Sn4Cd2Te5S (space group Cmmm) / DFT-r2SCAN / average bond length from Te to its 6 closest atoms: 3.143 Å